{"compound": "Sc-Ni-Al compound Sc3Ni6Al2", "space_group": "Im-3m", "method": "r²SCAN", "TCR at room temperature [% per K]": 0.38, "electrical resistivity at 77 K [μΩ cm]": 6.0, "ρ_wire (8 nm, 300 K, best of three axes) [μΩ cm]": 80, "300 K current-weighted mean free path of conduction electrons [nm]": 5.5, "Drude scattering time τ at room temperature [fs]": 18, "electron thermal conductivity k_e at room temperature (WF law) [W/(m K)]": 14}
{"compound": "TaW3", "space_group": "Immm", "method": "PBEsol + SOC", "TCR at room temperature [% per K]": 0.37, "electrical resistivity at 77 K [μΩ cm]": 0.61, "ρ_wire (8 nm, 300 K, best of three axes) [μΩ cm]": 18, "300 K current-weighted mean free path of conduction electrons [nm]": 26, "Drude scattering time τ at room temperature [fs]": 26, "electron thermal conductivity k_e at room temperature (WF law) [W/(m K)]": 160}
{"compound": "La-Pd-Au compound LaPdAu4", "space_group": "P-6m2", "method": "r²SCAN", "TCR at room temperature [% per K]": 0.34, "electrical resistivity at 77 K [μΩ cm]": 8.2, "ρ_wire (8 nm, 300 K, best of three axes) [μΩ cm]": 27, "300 K current-weighted mean free path of conduction electrons [nm]": 4.6, "Drude scattering time τ at room temperature [fs]": 6.5, "electron thermal conductivity k_e at room temperature (WF law) [W/(m K)]": 21}
{"compound": "Cu-Zn compound Cu6Zn", "space_group": "R-3", "method": "r²SCAN", "TCR at room temperature [% per K]": 0.36, "electrical resistivity at 77 K [μΩ cm]": 0.36, "ρ_wire (8 nm, 300 K, best of three axes) [μΩ cm]": 9.9, "300 K current-weighted mean free path of conduction electrons [nm]": 30, "Drude scattering time τ at room temperature [fs]": 25, "electron thermal conductivity k_e at room temperature (WF law) [W/(m K)]": 320}